Q: What does r²SCAN+rVV10 give for RbMoRe2As3 (Pm)?
A: The magnetic moment is 0.00 μB per formula unit.

Q: What does r²SCAN+U give for Rb3PuO4 (P2/c, #13)?
A: The magnetic moment is 3.00 μB per formula unit.

Q: What does DFT-r2SCAN give for MnIrGe (P-62m, #189)?
A: The magnetic moment per formula unit is 4.04 μB.

Q: What does r²SCAN+U give for Sr2TbMoO6 (C2/m, #12) (remark: 4f moments left out)?
A: The magnetic moment is 0.00 μB/formula unit.

Q: What does DFT-r2SCAN give for wurtzite LiBr?
A: The magnetic moment is 0.00 μB/formula unit.

Task: estimate the DFT-r2SCAN result for Sr2Hf3O8 (C2/m, #12).
Answer: magnetic moment 0.00 μB/formula unit

Q: What does DFT-PBEsol give for Fe3CoPt3Ni (P2/m, #10) (remark: another spin order may be lower)?
A: The magnetic moment is 11.89 μB per formula unit.

Task: estimate the DFT-r2SCAN result for WO3 (R-3c, #167).
Answer: M_tot per f.u. 0.00 μB

Task: estimate the r²SCAN+rVV10 result for KH4Cl5 (P4/nmm, #129).
Answer: magnetic moment 0.00 μB/formula unit

Task: estimate the vdW-DF-cx result for Ru3Ir2Co5 (P3m1, #156) (remark: another spin order may be lower).
Answer: magnetic moment per formula unit 7.28 μB

Q: What does DFT (LDA) give for MnFe3Pt (Fmm2, #42) (remark: doubtful: the cells may differ in a second way, such as a distortion that only some of them made, so their differences needn't come from the stated change; another spin order may be lower)?
A: The total magnetic moment is 10.31 μB per formula unit.

Task: estimate the r²SCAN+rVV10 result for CuCdAlTe3 (Cm, #8).
Answer: magnetic moment per formula unit 0.00 μB